Calculations on Sc5Ni (P63/mmc) with PBEsol yield a reflectivity at 589 nm of 51.31 %, an index of refraction at 589 nm of 2.658, an extinction coefficient k at 589 nm of 2.908, an index of refraction at 193 nm of 1.056 and an extinction coefficient k at 193 nm of 1.656.
With HSE06, we obtain for YGaI₂Cl₂ (P1̄, #2) (-2% isotropic strain within the (001) plane) a calculated lowest direct band-gap energy E_dir of 2.413 eV and a directional harmonic mean hole mass ⟨1/mh*⟩⁻¹ of 0.722 m₀.
With r2SCAN, we obtain for Li₄Sr₃Si₂N₆ (C2/m, #12) a modulus of rigidity of 67 GPa and a Young's modulus of 164 GPa.
With r2SCAN, we obtain for SrNi₄P₂ (R3̄m, #166) a (ρλ)_max (worst transport axis) of 180 ×10⁻¹⁶ Ω m².
Calculations on LLF (LiLuF₄) (Pnma, #62) with r2SCAN yield a K0 of 44 GPa. When LiLuF4 (scheelite, I41/a) is measured, the bulk modulus is 85 GPa (298 K, Birch-Murnaghan fit, synchrotron powder XRD).
Calculations on electrons in Mg2(BO3)F (Pnma) with HSE06 with spin–orbit coupling yield a S at carrier concentration 1e+18 cm⁻³ and T = 600 K of -487 uV/K, a S at carrier concentration 1e+19 cm⁻³ and T = 600 K of -292 uV/K and a S at carrier concentration 1e+20 cm⁻³ and T = 600 K of -120 uV/K.
Calculations on K₃Y₂PuSe₆ (C2/m, #12) with HSE06 yield a calculated E_gap of 2.28 eV.
Calculations on Ca₅Rh₂Sn (I4/mcm, #140) with r2SCAN yield a Re(ε) at 633 nm of 0.46 and an optical dielectric constant (imaginary part, 633 nm) of 16.
Calculations on Ga2Te5 (I4/m) (+2% uniaxial strain along [100]) with PET-OMat-S+D3(BJ) (machine-learned potential) yield a mean atomic volume of 30.7 Å^3/atom.
With r2SCAN+rVV10, we obtain for C₁₂H₁₂Cu₂N₂O₁₀ (P1̄, #2) a band gap pressure coefficient of -33.2 meV/GPa, a calculated V(dE_g/dV) of 0.83 eV, a calculated hydrostatic deformation potential of the lowest direct gap (dE/d ln V) of 0.84 eV, a log-log slope of magnetic moment versus volume of 0.00 and an incompressibility K of 24.9 GPa.
With r2SCAN, we obtain for Ca₃Au₇Sn₂Ge₂ (Imm2, #44) a Ge 4s orbital occupancy per atom of 1.6, an occupied Ge 4s band center relative to the Fermi level of -9.02 eV, a Ge 4p orbital occupancy per atom of 3.4 and an occupied Ge 4p band center relative to the Fermi level of -3.54 eV.
With r2SCAN+rVV10, we obtain for amorphous B74H18N8 at 2.446 g/cm³ (remark: a learned potential made the glass; the glass is under strong stress) a 300 K min. thermal conductivity (Cahill-Pohl) of 2.0 W/(m K), a κ_min (Cahill-Pohl, high-T limit) of 4.6 W/(m K), a speed of sound (longitudinal) of 12.8 km s⁻¹ and a transverse sound velocity vt of 7.61 km s⁻¹.
Calculations on Na₂Tm₂US₆ (C2/m, #12) with r2SCAN yield a hole effective mass along the b axis of 28 m₀ and a mh* (2° from a) of 47 m₀.
Calculations on BiAuOS (P21) with r2SCAN shifted to the HSE06 gap with spin–orbit coupling yield a long-wavelength limit of the optical refractive index n∞ of 2.92, an electronic part of the relative permittivity (εel) of 8.51, an index of refraction at 589 nm of 3.54, a long-wavelength Δn of 0.107, a refractive-index anisotropy at 589 nm of 0.398 and an optical absorption edge at 1 μm⁻¹ (direct transitions only) of 1.84 eV.
With r2SCAN, we obtain for LiSi2N3 (Cmc21) a one-dimensional r.m.s. amplitude of vibration of lithium atoms at 0 K of 0.082 Å, a one-dimensional r.m.s. amplitude of vibration of silicon atoms at 0 K of 0.038 Å and a one-dimensional r.m.s. amplitude of vibration of nitrogen atoms at 0 K of 0.049 Å.
Calculations on 1T-NiTe2 (P-3m1) with r2SCAN+rVV10 yield a density of states at the Fermi level with spin-orbit coupling of 0.54 per eV per atom.